Simulation summary

KAuSe (Cmcm, no. 63) / DFT-LDA / unit cell volume 322.3 Å³ / number of atoms in the cell 12
tetradymite-type Bi2Te2Se (R-3m, no. 166) / optB88-vdW / cell volume V (hexagonal axes, Z = 3) 505.2 Å³
SrAuZn2Sn (I4mm, no. 107) / DFT (PBEsol) / unit cell volume 220.9 Å³ / number of formula units Z 2
Hf3N4 (Pnma, no. 62) / PET-OMAD-S+D3(BJ) (machine-learned potential) / cell volume (Z = 4) 325.0 Å³
HfTi2N3 (Immm, no. 71) / DFT (r2SCAN) / volume of the conventional unit cell (Z = 2) 123.4 Å³ / volume per atom 10.28 Å³
Hf2ZrTiO8 (Pmm2) / SevenNet-l3i5 (machine-learned potential) / unit cell volume (12 atoms) 134.7 Å³ / volume per atom 11.23 Å³
Sr3ZnGaAsO4 (P4/nmm, no. 129) / DFT (r2SCAN) / unit cell volume (20 atoms) 323.6 Å³
Mn2Co4AlSi (R-3m, no. 166) / hybrid DFT (HSE06) (remark: doubtful) / unit cell volume (hexagonal axes, 24 atoms) 293.4 Å³
MgWPt2 (P4/mmm, no. 123) / DFT (r2SCAN) / unit-cell volume (4 atoms) 61.75 Å³
ZrGe3O8 (P2/m, no. 10) / MACE-MPA-0 (machine-learned potential) / volume of the conventional unit cell (Z = 1) 127.2 Å³
Cs4Ni3AlO8 (P-4) / DFT (r2SCAN) / cell volume V 278.6 Å³ / number of atoms in the cell 16
hexagonal Ni3Sn / r2SCAN+SOC / unit cell volume (8 atoms) 100.2 Å³
Ca(SCN)2 (C2/m, no. 12) / DFT (r2SCAN) / unit cell volume (Z = 2) 256.6 Å³
W2In2PSi (Amm2, no. 38) / PBE+D3(BJ) / cell volume V 221.5 Å³ / number of formula units Z 2
CaY4Se7 (Cm, no. 8) / DFT (r2SCAN) / unit cell volume (24 atoms) 631.8 Å³
Co4Ag3Al7 (P3m1, no. 156) / DFT (PBE) / cell volume V 203.2 Å³ / number of atoms in the cell 14 / volume per atom 14.52 Å³